DFT results

With r2SCAN and r2SCAN+rVV10, we obtain for chalcopyrite MgSnAs2 (remark: signs depend on the cell's orientation) a r63 of -3.92 pm/V and a r41 of -3.66 pm/V.
Calculations on BaAg2GeS4 (I222) with r2SCAN (remark: signs depend on the cell's orientation) yield a r52 of 4.41 pm/V, a r41 of 4.24 pm/V and a r63 of 2.49 pm/V.
Calculations on TeS2 (C2) with r2SCAN and r2SCAN+rVV10 (remark: signs depend on the cell's orientation) yield a r22 of -21.9 pm/V, a r61 of 5.57 pm/V, a r12 of 5.38 pm/V, a r43 of -5.03 pm/V, a r32 of -4.85 pm/V and a r63 of 3.69 pm/V.
Calculations on hexagonal La3CuGeSe7 (P63, no. 173) with r2SCAN and r2SCAN+rVV10 (remark: signs depend on the cell's orientation) yield a r51 of 1.00 pm/V, a r13 of 0.84 pm/V, a r33 of -0.23 pm/V and a r41 of -0.16 pm/V.
With r2SCAN, we obtain for monoclinic Ag2Ga2Se3S (C2, no. 5) (remark: signs depend on the cell's orientation) a r41 of -2.17 pm/V and a r22 of 0.21 pm/V.
Calculations on monoclinic MgZn2Se3 (Cc, no. 9) with r2SCAN (remark: signs depend on the cell's orientation) yield a r51 of -1.04 pm/V, a r13 of -0.98 pm/V, a r31 of -0.01 pm/V and a r53 of -0.01 pm/V.
Calculations on trigonal CdZn4Te5 (P3m1, no. 156) with r2SCAN and r2SCAN+rVV10 (remark: signs depend on the cell's orientation) yield a r33 of -4.71 pm/V, a r13 of 1.84 pm/V, a r51 of 1.79 pm/V and a r22 of 0.01 pm/V.
Calculations on orthorhombic CdBeTe2 (Pmc21, no. 26) with r2SCAN and r2SCAN+rVV10 (remark: signs depend on the cell's orientation) yield a r33 of -3.33 pm/V, a r23 of 1.93 pm/V, a r42 of 1.51 pm/V, a r51 of 1.38 pm/V and a r13 of 0.94 pm/V.
Calculations on monoclinic Na4MgGe2Se6 (C2, no. 5) with r2SCAN (remark: signs depend on the cell's orientation) yield a r63 of -0.07 pm/V and a r12 of -0.04 pm/V.
With r2SCAN, we obtain for triclinic AgPd(BF4)F2 (P1, no. 1) (remark: signs depend on the cell's orientation) a r23 of 4.71 pm/V, a r13 of 3.90 pm/V, a r52 of 2.54 pm/V, a r21 of 1.90 pm/V, a r31 of -0.99 pm/V and a r41 of 0.96 pm/V.
With r2SCAN, we obtain for GeSiO4 (P3121) (remark: signs depend on the cell's orientation) a r11 of -0.64 pm/V and a r41 of -0.20 pm/V.